compound & symmetry & system & method & index of refraction n(λ → ∞) at the independent-particle level & long-wavelength birefringence in the independent-particle approximation \\
\hline
tetragonal Ga$_{2}$SiTe & #122 & gap: HSE06, wavelength: 2000, thickness: 500 & r2SCAN with independent particles and HSE06's gap, at long wavelengths & 3.393 & 0.033 \\
orthorhombic Li$_{2}$GeTe$_{3}$ & #36 & gap: own, wavelength: 589, thickness: 500 & r2SCAN with independent particles and HSEsol's gap, at long wavelengths & 2.62 & 0.174 \\